We ran r2SCAN+SOC on ScF3 in Pm-3m and found that its unit-cell volume (Z = 1) is 66.04 Å³. We ran DFT-PBEsol on YFe₃ in #166 and found that its volume of the conventional unit cell (hexagonal axes, Z = 9) is 512.3 Å³ and its volume per atom is 14.23 Å³. We ran DFT-PBEsol on wurtzite InN in P63mc and found that its unit-cell volume is 62.00 Å³, its number of atoms in the cell is 4 and its volume per atom is 15.50 Å³. When Pd₂AuZn₆ in #189 is calculated with DFT-PBEsol, the conventional cell volume (9 atoms) is 130.1 Å³. When Ga₂AlPAs₂ in #119 is calculated with PET-OMAD-S (machine-learned potential), the unit cell volume is 262.6 Å³ and the number of atoms in the cell is 12. We ran DFT-r2SCAN on sillenite-type Bi₁₂TiO₂₀ and found that its conventional cell volume (66 atoms) is 1067 Å³ and its volume per atom is 16.16 Å³. We ran DFT-r2SCAN on Zr5Ru4Ir in P4/mmm and found that its unit cell volume (Z = 1) is 174.1 Å³ and its volume per atom is 17.41 Å³. We ran AM05 on PdAl2 in P-62m and found that its unit cell volume is 133.9 Å³ and its number of formula units Z is 3. We ran DFT-HSE06 on Ti₃Ni₂Pt₂Bi₄ in #5 and found that its unit-cell volume is 459.8 Å³, its number of atoms in the cell is 22 and its volume per atom is 20.90 Å³. We ran DFT-r2SCAN on IrCu2Al in R3m and found that its cell volume (hexagonal axes, 24 atoms) is 306.3 Å³ and its volume per atom is 12.76 Å³. When SnSi₂Ge in #44 is calculated with DFT-r2SCAN, the cell volume V is 384.6 Å³ and the number of formula units Z is 4. When Li₂MgI₄ in #65 is calculated with DFT-PBEsol, the volume of the unit cell (14 atoms) is 411.9 Å³. We ran DFT (LDA) on Sn₄SSeTe₂ in #6 and found that its cell volume V (8 atoms) is 218.6 Å³. We ran DFT (LDA) on La₃Si₂ in #127 and found that its volume of the unit cell (10 atoms) is 261.5 Å³. We ran DFT-r2SCAN on BaY2PdO5 in P4/mbm and found that its unit cell volume (Z = 2) is 249.5 Å³ and its volume per atom is 13.86 Å³. When Ru7B3 in P63mc is calculated with DFT-PBEsol, the cell volume (20 atoms) is 223.7 Å³.